HfRuIrGa intermetallic in F-43m, cubic | GW (G0W0@HSE06) | computed band-gap energy 0.00 eV